Simulation summary

Compound; Space group; Theory; Remark; Result
Ge3Na2P3; #12; r2SCAN; -; "hull distance 0.0 meV/atom; cohesion energy 3.32 eV per atom; calculated density 3.28 g/cm³"
MoO6Si2; #15; r²SCAN+U; -; "hull distance 85 meV/atom; calculated density 3.73 g/cm³"
Br6HoK3; #14; r²SCAN+rVV10; 4f levels left out; "hull distance 11 meV/atom; calculated density 3.69 g/cm³"
H2PoRa2; #139; r²SCAN+rVV10; -; "hull distance 0.0 meV/atom; cohesion energy 3.15 eV per atom; calculated density 7.36 g/cm³; heat of formation with spin-orbit effects included -1.021 eV per atom"
C12H18O4; #9; r²SCAN+rVV10; -; "hull distance 204 meV/atom; cohesion energy 4.56 eV per atom; calculated density 1.36 g/cm³"
F6OsRb; #166; r2SCAN; -; "hull distance 0.0 meV/atom; cohesion energy 4.18 eV per atom; calculated density 4.92 g/cm³; heat of formation with spin-orbit effects included -2.415 eV per atom"
Cl6InScV; #163; r²SCAN+U+rVV10; -; "hull distance 21 meV/atom; calculated density 2.84 g/cm³"
BrHIK; #6; r²SCAN+rVV10; -; "hull distance 65 meV/atom; cohesion energy 2.49 eV per atom; calculated density 2.80 g/cm³; heat of formation with spin-orbit effects included -0.929 eV per atom"